Simulation summary

KAsSe3 [No. 71], in the unit cell of KAsS3
functional: r2SCAN
average nearest-neighbour interatomic distance: 2.528 Å
mean first-shell distance at the Se site: 2.323 Å

rock salt gallium nitride [No. 225], +4.5% equibiaxial strain in (110)
functional: GFN1-xTB (tight binding)
wavenumber of the lowest-lying optical phonon at the Brillouin zone centre (negative if imaginary): -164.4 1/cm

Pb2SrBaTe4 [No. 10]
functional: PET-MAD-S 1.6 (machine-learned potential)
formation energy: -1.28 eV atom⁻¹

Ni2YbGe2 [No. 139], -1.5% strain applied along the [001] axis
functional: r2SCAN
V/N: 15.8 Å^3/atom

NbTi4C4 [No. 87]
functional: r2SCAN
electronic density of states near the Fermi level (within about 0.4 eV): 0.361 states/eV per atom

MnPbNaO4 [No. 74]
functional: r2SCAN+U shifted to the HSE06 gap
calculated absorption onset relative to the band gap: 0.91 eV
energy at which direct absorption first reaches 10 per micrometre: 3.85 eV
direct-transition absorption coefficient α(589 nm): 0.090 per μm
ideal solar cell efficiency for a 0.5 μm thick absorber with direct absorption only: 7.3 %

NaCl-type barium oxide, external pressure of 1 GPa
functional: LC-ωPBE
V/N: 20.9 Å^3/atom

Rh2Y2La [No. 63]
functional: r2SCAN
average QTAIM charge of La: 1.19 e
average QTAIM charge of Y: 1.48 e
average QTAIM charge of Rh: -2.08 e

Mn12Zn4CN3 [P4/mmm]
functional: r2SCAN
maximum ρλ over the transport axes: 76.4 ×10⁻¹⁶ Ω m²
spin polarisation of the current: -12 %

MnMgSe2 [No. 8]
functional: PET-OMat-S (machine-learned potential)
remark: not the ground state
formation energy: -0.83 eV atom⁻¹

La2CaTe4 [No. 122]
functional: r2SCAN + spin-orbit coupling
intrinsic a-axis thermopower at 600 K: 524 μV K⁻¹
intrinsic a-axis thermopower at 900 K: 345 μV K⁻¹
undoped c-axis Seebeck coefficient at 600 K: -775 μV K⁻¹
undoped c-axis Seebeck coefficient at 900 K: -428 μV K⁻¹

Sn3Zr3Sc2B [No. 193]
functional: r2SCAN
calculated density: 6.57 g/cc
energy relative to the most stable decomposition products: -4 meV per atom
cohesive energy of the solid: 5.34 eV atom⁻¹
DOS at E_F: 0.55 per eV per atom

rubidium hexafluorosilicate [No. 225], holes in the valence band
functional: r2SCAN + spin-orbit coupling
remark: The holes are so heavy that they may hop rather than move in bands, which the calculation assumes
thermopower S with 1e+18 carriers/cm³ at 600 K: 900 μV K⁻¹
thermopower S with 1e+19 carriers/cm³ at 600 K: 701 μV K⁻¹
thermopower S with 1e+20 carriers/cm³ at 600 K: 503 μV K⁻¹
thermopower S with 1e+21 carriers/cm³ at 600 K: 303 μV K⁻¹

LuIr2(110) [Fd-3m]/YAlO3(001) [Pnma] stack
functional: r2SCAN+rVV10 with HSE06 band edges
remark: this method failed a lab check: a barrier's change between two metals on one substrate
Schottky barrier Φ_n: 3.43 eV
Schottky barrier Φ_p: 3.93 eV

WAlYO6 [No. 149]
functional: HSE06
calculated lowest direct bandgap: 4.760 eV

titanium monosilicide [No. 63]
functional: r2SCAN
ħω_p (intraband, unscreened): 3.09 eV
lowest bare plasma energy over all polarisations: 2.95 eV
position of the lowest plasmon resonance: 18.79 eV
solar absorptance of an opaque sample: 45 %
VLT (10 nm film): 27 %
spectral width of the indefinite-permittivity range: 0.00 eV

AgLa2N [No. 63]
functional: r2SCAN
V/N: 22.8 Å^3/atom

HfTaSnTe6 [P3m1], +3% uniaxial strain along [11-20]
functional: MVS
electronic density of states near the Fermi level (within about 0.2 eV): 0.311 states/eV per atom

Ga2Ni6Y3 [No. 229]
functional: r2SCAN
EPC constant λ: 0.40
proportion of the total e-ph coupling strength λ carried by the three lowest-lying branches: 6 %
T_c: 0.31 K
T_c (anisotropic): 0.42 K
superconducting transition temperature from the McMillan formula: 0.34 K
Allen-Dynes superconducting critical temperature: 0.35 K

KZn4B3O9 [No. 13], evaluated at temperature T = 300 K
functional: r2SCAN
median speed of heat-carrying phonons: 1.8 km/s

Li4SrSb2 [R-3m]
functional: r2SCAN
hole effective mass m_h* in the (001) plane: 0.33 m_e
m_h* along c: 1.4 m_e

Ti2Zn2SrO7 [No. 44]
functional: r2SCAN
Zn quadrupolar coupling magnitude: 13.2 MHz
highest ν_NQR(Zn): 3.58 MHz
V_zz at the Ti nucleus: -4.51 ×10²¹ V/m²
Ti-site field-gradient asymmetry parameter: 0.97
Ti quadrupolar coupling magnitude: 26.9 MHz
highest ν_NQR(Ti): 5.19 MHz

(011) IrBa3O5 surface [No. 71], terminated by a half layer of Ba, with O, Ba and O beneath
functional: r2SCAN
half the trace of the surface stress tensor (tensile positive): -0.1 N/m

K2NiF4-type calcium orthogermanate, +1.5% biaxial (100) strain at constant perpendicular cell length
functional: r2SCAN
average electron effective mass: 0.42 m_e